Sc2GeS [No. 166]; PET-MAD-S 1.6 (machine-learned potential); K0 80 GPa